{"compound": "Sc2Co2Sn", "space_group": "Immm", "method": "DFT-r2SCAN", "main component Vzz of the EFG tensor at Sc [×10²¹ V/m²]": -1.78, "ηQ(Sc)": 0.92, "unsigned quadrupole coupling constant (QCC) of Sc [MHz]": 9.48, "highest pure quadrupole resonance frequency of scandium [MHz]": 1.85, "main component Vzz of the EFG tensor at Co [×10²¹ V/m²]": 2.73, "ηQ(Co)": 0.59}
{"compound": "YNi4Sb2", "space_group": "P42/mnm", "method": "DFT-r2SCAN", "main component Vzz of the EFG tensor at Sb [×10²¹ V/m²]": 12.7, "ηQ(Sb)": 0.69, "unsigned quadrupole coupling constant (QCC) of Sb [MHz]": 167, "highest pure quadrupole resonance frequency of antimony [MHz]": 46.6}
{"compound": "Ac2Ca3Sb3O14", "space_group": "C2/m", "method": "DFT-r2SCAN", "main component Vzz of the EFG tensor at Ac [×10²¹ V/m²]": 20.2, "ηQ(Ac)": 0.98}
{"compound": "ZnCdTe2", "space_group": "P-4m2", "method": "r²SCAN+rVV10", "main component Vzz of the EFG tensor at Cd [×10²¹ V/m²]": -2.40, "ηQ(Cd)": 0.00, "main component Vzz of the EFG tensor at Zn [×10²¹ V/m²]": 0.93, "ηQ(Zn)": 0.00, "unsigned quadrupole coupling constant (QCC) of Zn [MHz]": 2.75, "highest pure quadrupole resonance frequency of zinc [MHz]": 0.826}
{"compound": "Sr4IrSn", "space_group": "C2/c", "method": "DFT-r2SCAN", "main component Vzz of the EFG tensor at Sn [×10²¹ V/m²]": 14.9, "ηQ(Sn)": 0.19}
{"compound": "K3H2Br3", "space_group": "C2/m", "method": "r²SCAN+rVV10", "main component Vzz of the EFG tensor at H [×10²¹ V/m²]": 3.01, "ηQ(H)": 0.05, "unsigned quadrupole coupling constant (QCC) of H [MHz]": 0.208, "highest pure quadrupole resonance frequency of hydrogen [MHz]": 0.159}
{"compound": "UY3Li4S8", "space_group": "R-3m", "method": "DFT-r2SCAN", "main component Vzz of the EFG tensor at Y [×10²¹ V/m²]": 1.18, "ηQ(Y)": 0.09}
{"compound": "Zr3Co2Ge4", "space_group": "C2/m", "method": "DFT-r2SCAN", "main component Vzz of the EFG tensor at Co [×10²¹ V/m²]": 4.27, "ηQ(Co)": 0.73, "unsigned quadrupole coupling constant (QCC) of Co [MHz]": 43.4, "highest pure quadrupole resonance frequency of cobalt [MHz]": 8.77}